tetragonal ZrV6O8 (I-42m) by r2SCAN+U => elastic shear modulus 86 GPa, Young's modulus of elasticity 213 GPa
cubic V6RhSn (Pm-3) by r²SCAN => elastic shear modulus 86.6 GPa, Young's modulus of elasticity 221 GPa, transverse contraction ratio 0.27, crystal density 7.68 g/cm³, bulk modulus 163 GPa, elastic anisotropy (universal index) 0.26
orthorhombic Sr2RhIrAl4 (Amm2) by r²SCAN => elastic shear modulus 37.7 GPa, Young's modulus of elasticity 94.2 GPa, transverse contraction ratio 0.25, crystal density 5.42 g/cm³, bulk modulus 59.8 GPa, elastic anisotropy (universal index) 0.92
cubic Nb6WSn (Pm-3) by r²SCAN => elastic shear modulus 82.8 GPa, Young's modulus of elasticity 217 GPa, transverse contraction ratio 0.31, crystal density 9.84 g/cm³, bulk modulus 189 GPa, elastic anisotropy (universal index) 0.27